Ni3O4 (201) [Cmmm] by the study of adsorption in HSE06+D4 (starting from r2SCAN's structures) → adsorption energy ΔE_H calculated with HSE06+D4 -2.15 eV